{"formula": "CdBiO3", "sg": "R3", "xc": "r2SCAN", "unit cell volume (hexagonal axes, Z = 6) [Å³]": 432.3}
{"formula": "MgPd2Ag6", "sg": "C2/m", "xc": "EAM (force field)", "unit cell volume (18 atoms) [Å³]": 304.9, "volume per atom [Å³]": 16.94}
{"formula": "Na4LiSbO5", "sg": "Cm", "xc": "PBEsol", "unit cell volume [Å³]": 281.3, "number of atoms in the cell": 22}
{"formula": "K2Pd(SeO4)2", "sg": "P-1", "xc": "r2SCAN", "unit cell volume [Å³]": 239.8, "number of formula units Z": 1, "volume per atom [Å³]": 18.45}
{"formula": "LaTh3Co8", "sg": "P-4m2", "xc": "r2SCAN", "unit cell volume (12 atoms) [Å³]": 224.6}
{"formula": "Cu14ZnGa", "sg": "Amm2", "xc": "r2SCAN", "unit cell volume [Å³]": 376.0, "number of atoms in the cell": 32}
{"formula": "ordered PtCd0.5Zn0.5", "sg": "P4/mmm", "xc": "PET-OMat-S (machine-learned potential)", "unit cell volume [Å³]": 64.30, "number of atoms in the cell": 4, "volume per atom [Å³]": 16.08}
{"formula": "BaZn2", "sg": "Fd-3m", "xc": "r2SCAN+rVV10", "unit cell volume [Å³]": 588.0, "number of formula units Z": 8, "volume per atom [Å³]": 24.50}
{"formula": "tin(II) bromide", "sg": "Pmn2_1", "xc": "rVV10", "unit cell volume [Å³]": 201.2, "number of formula units Z": 2, "volume per atom [Å³]": 33.53}
{"formula": "Mg2CdZnO4", "sg": "R-3m", "xc": "PBEsol", "unit cell volume (hexagonal axes) [Å³]": 248.3, "number of formula units Z": 3, "volume per atom [Å³]": 10.35}
{"formula": "HfZrTi2O8", "sg": "P422", "xc": "PBEsol", "unit cell volume [Å³]": 123.9, "number of formula units Z": 1}
{"formula": "In4Bi3Sb", "sg": "P-43m", "xc": "r2SCAN+D3(BJ)-ATM", "unit cell volume [Å³]": 297.5, "number of formula units Z": 1}
{"formula": "potassium sulphide", "sg": "Fm-3m", "xc": "r2SCAN", "unit cell volume [Å³]": 405.4, "number of formula units Z": 4}
{"formula": "Mn3IrN", "sg": "P-4m2", "xc": "PBE", "unit cell volume (Z = 1) [Å³]": 57.62, "volume per atom [Å³]": 11.52}
{"formula": "CaMgTl2Cl6", "sg": "R-3", "xc": "PBEsol", "unit cell volume (hexagonal axes) [Å³]": 789.1, "number of formula units Z": 3}
{"formula": "Li2PbHfSe4", "sg": "Pmm2", "xc": "PET-OMat-S (machine-learned potential)", "unit cell volume (Z = 1) [Å³]": 195.2}
{"formula": "Cd5Sn3Ge2N10", "sg": "I-4", "xc": "r2SCAN", "unit cell volume [Å³]": 1163, "number of atoms in the cell": 80}
{"formula": "C6H7IO3", "sg": "P1", "xc": "HSE06+D3", "unit cell volume (17 atoms) [Å³]": 188.4}
{"formula": "Pt3Ge", "sg": "C2/m", "xc": "PBEsol", "unit cell volume [Å³]": 240.2, "number of atoms in the cell": 16, "volume per atom [Å³]": 15.01}
{"formula": "PbGe7", "sg": "Pmm2", "xc": "PBE", "unit cell volume (8 atoms) [Å³]": 210.2}
{"formula": "LiBaVS4", "sg": "Ama2", "xc": "PBE", "unit cell volume [Å³]": 729.4, "number of formula units Z": 4, "volume per atom [Å³]": 26.05}
{"formula": "BaScP2O8", "sg": "P-3m1", "xc": "vdW-DF-cx", "unit cell volume (Z = 1) [Å³]": 177.5}
{"formula": "LuMg2B6", "sg": "P6/mmm", "xc": "r2SCAN", "unit cell volume (Z = 1) [Å³]": 90.90}
{"formula": "K3NaN4Br2", "sg": "Cm", "xc": "PET-MAD-S 1.6 (machine-learned potential)", "unit cell volume [Å³]": 478.6, "number of formula units Z": 2}
{"formula": "Hf2ZrMoO8", "sg": "P-42m", "xc": "LAK", "unit cell volume [Å³]": 133.3, "number of atoms in the cell": 12, "volume per atom [Å³]": 11.10}
{"formula": "wurtzite indium antimonide", "xc": "PBE", "unit cell volume (4 atoms) [Å³]": 146.1}
{"formula": "scheelite-type lutetium phosphate", "xc": "r2SCAN+rVV10", "unit cell volume [Å³]": 247.2, "number of formula units Z": 4, "volume per atom [Å³]": 10.30}
{"formula": "Y3CuSiSe7", "sg": "P6_3", "xc": "HSE06", "unit cell volume (Z = 2) [Å³]": 551.0, "volume per atom [Å³]": 22.96}
{"formula": "GeIn2Sb2Te7", "sg": "P3m1", "xc": "rVV10", "unit cell volume [Å³]": 387.9, "number of atoms in the cell": 12, "volume per atom [Å³]": 32.33}
{"formula": "TiMoSi4", "sg": "Amm2", "xc": "SevenNet-l3i5 (machine-learned potential)", "unit cell volume (Z = 2) [Å³]": 171.0, "volume per atom [Å³]": 14.25}
{"formula": "CeSe2Cl2", "sg": "C2/m", "xc": "r2SCAN+rVV10", "unit cell volume [Å³]": 565.0, "number of atoms in the cell": 20}
{"formula": "Hg-1223 (HgBa2Ca2Cu3O8)", "xc": "PBEsol", "unit cell volume (Z = 1) [Å³]": 235.5}